Calculated properties

Calculations on trigonal Ga3InAsSb3 (P3m1) with SevenNet-0 (machine-learned potential) yield a volume of 29.9 Å³ per atom.